Calculated properties

r2SCAN+rVV10 gives Rb3Ce2HoS6 (C2/m) a site moments without the 4f moments of Ho (Ce) of 0.99 μB.